r²SCAN+rVV10 predicts that AcMgRbCl6 (P-31c, no. 163) has a mean Bader basin volume (Rb) of 28.9 Å³, a mean Bader basin volume (Mg) of 5.6 Å³, a mean Bader basin volume (Ac) of 25.1 Å³ and a mean Bader basin volume (Cl) of 36.8 Å³.

r²SCAN predicts that ordered Hf0.25Zr0.75Zn (P4/mmm, no. 123) has a mean interband ε2 from 800 to 2500 nm of 32.

r²SCAN+U predicts that RuNiF5 (C2/c, no. 15) has a mean spins with what they induce (Ni) of 2 μB and a mean spins with what they induce (Ru) of 1 μB.

r²SCAN+U predicts that Mn(NO3)2 (manganous nitrate) (Pa-3, no. 205) has a bulk modulus of 34 GPa.

r²SCAN+rVV10 gives TaSr3As3O (Pnma, no. 62) an energy above hull of 0.0 meV/atom, a cohesive energy of 4.97 eV/atom, a density of 5.15 g/cm³ and a formation energy with spin-orbit coupling of -1.694 eV/atom.

r²SCAN gives the Mössbauer signal from 189Os nuclei in OsYNa2O6 (P2_1/c, no. 14) an isomer shift against a source of ¹⁸⁹Ir (Os) of -1.88 mm/s.

HSE gives Cs2BO3 (P6_3/mmc, no. 194) a theoretical least direct gap of 2.00 eV.

r²SCAN+rVV10 predicts that an ultrathin sheet of PdCr2Te6 (P-31m, no. 162) (2L) has a cleavage energy of 0.48 J/m2.

HSE gives K2CrOF5 (Cmcm) a sizes of the largest moments within atomic spheres (Cr) of 0.95 μB and a sizes of the largest moments within atomic spheres (O) of 0.28 μB.

HSE predicts that Si3C (Imm2) (-1.5% biaxial strain in the (001) plane) has a theoretical band gap of 0.00 eV.

r²SCAN predicts that RhLaN3 (Cmmm, no. 65) (remark: metallic, and in good metals electrons carry most of the heat) has a bulk over shear modulus of 2.20, a longitudinal sound speed of 5.24 km/s, a transverse sound speed of 2.79 km/s, a mean sound speed of 3.12 km/s, a Debye temperature of 385 K and a minimum lattice thermal conductivity of 1.0 W/(m K).

r²SCAN predicts that KTP-type thallium titanyl phosphate has an electron effective mass of 4.90 m_e.

r²SCAN gives Y4O4S3 (Amm2, no. 38) (at a temperature of 600 K) a cubic forces at classical thermal displacements percent of harmonic of 22, a four phonon percent of heat carrying phonons scattering of 9 and a tunnelling percent of conductivity of 11.

r²SCAN gives Tl2YbP4O12 (I-4) an energy above hull of 31 meV/atom, a cohesive energy of 5.15 eV/atom, a density of 5.27 g/cm³ and a formation energy with spin-orbit coupling of -2.297 eV/atom.

r²SCAN predicts that ZrTa2AlC2 (P63/mmc) has an elastic constant (C11) of 403 GPa, an elastic constant (C12) of 107 GPa, an elastic constant (C13) of 126 GPa, an elastic constant (C33) of 358 GPa and an elastic constant (C44) of 166 GPa.

r²SCAN gives PdRh2MgSc4 (R-3m, no. 166) an electrons per atom (filled shells, Sc 3d) of 1.8, a band centre from the Fermi level (filled shells, Sc 3d) of -2.22 eV, an electrons per atom (filled shells, Rh 4d) of 8.4, a band centre from the Fermi level (filled shells, Rh 4d) of -2.75 eV, an electrons per atom (filled shells, Pd 4d) of 9.3 and a band centre from the Fermi level (filled shells, Pd 4d) of -4.00 eV.

r²SCAN gives Ti2La2SiO9 (C2/m, no. 12) an energy above hull of 0.0 meV/atom, a cohesive energy of 6.91 eV/atom and a density of 5.18 g/cm³.

r²SCAN predicts that SnFeMnNb (F-43m, no. 216) has a unscreened plasma energy of free electrons of 2.53 eV, a lowest plasmon of 18.00 eV, a sunlight absorbed by an opaque piece of 44 %, a daylight through a 10 nm film of 26 % and a mean interband ε2 from 800 to 2500 nm of 39.

r²SCAN predicts that Ba2MgB2S6 (C2/m) has a formation energy of -1.47 eV/atom.

HSE06 with spin–orbit coupling predicts that a Zn0.375Hg0.625S/Hg0.0625Cd0.8125Mg0.125S heterostructure on Zn0.375Hg0.625S(001) has an electron barrier from the first layer into the second of 0.550 eV, a hole barrier from the first layer into the second of 0.377 eV, a theoretical first layer's gap of 1.237 eV and a theoretical second layer's gap of 2.163 eV.

HSE predicts that Sr3FeN3 (Cmcm) has a theoretical band gap of 1.36 eV.

SG4 gives KBa2BiO5 (Immm) a volume of 18.6 Å³/atom.

r²SCAN predicts that Hf3Al3C (Fd-3m) has a mean Bader charge (Hf) of 1.36 e, a mean Bader charge (Al) of -0.62 e and a mean Bader charge (C) of -2.22 e.

RPBE predicts that the (010) surface of Ba2Rh3 (Cmce) has an adsorption energy of H by RPBE of -0.536 eV.

r²SCAN gives Ga2CaAs2 (P6_3/mmc, no. 194) (at a temperature of 600 K) a median free path (heat carriers) of 16 nm, a median speed (heat carriers) of 2.4 km/s and a median lifetime (heat carriers) of 6.6 ps.

r²SCAN gives AlGa2Fe (P4_2/mnm, no. 136) a volume of 15.4 Å³/atom.

r²SCAN+D3(BJ) predicts that a Ti dopant on an In site (TiIn) in AlGaInSb3 (P2, no. 3) (sublattice concentration 1/4) has a substitution energy of 0.82 eV.

HSE gives CoCu2I4 (Fmm2, no. 42) an onset of strong absorption (10 per μm) of 2.693 eV, a reflectance at 589 nm of 17.84 %, a refractive index at 589 nm of 2.463, an extinction coefficient at 589 nm of 0.000, a refractive index at 193 nm of 2.526 and an extinction coefficient at 193 nm of 0.767.

r²SCAN gives W3Sc2Ge4 (P2_1/c, no. 14) a field gradient Vzz (Sc) of -0.79 ×10²¹ V/m², a field gradient's asymmetry (Sc) of 0.55, a quadrupole coupling size (Sc) of 4.19 MHz and a highest NQR line (Sc) of 0.869 MHz.

r²SCAN gives AlCu4La2Si3 (P-4m2, no. 115) a states at the Fermi level of 0.35 per eV per atom.

rVV10 predicts that La3Tl3Se2STe3 (Cm) (remark: doubtful: it includes the strain energy of another functional's geometry) has an energy of mixing from LaTlSeTe and LaTlSTe in the R3m structure of 0.448 meV/atom.

r²SCAN+rVV10 predicts that non-crystalline Si28.1Al13.8O20.3N37.7 (remark: a learned potential made the glass) has a Cahill-Pohl minimum thermal conductivity at 300 K of 1.5 W/(m K), a Cahill-Pohl minimum thermal conductivity at high temperature of 2.2 W/(m K), a longitudinal speed of sound of 9.06 km/s and a transverse speed of sound of 5.14 km/s.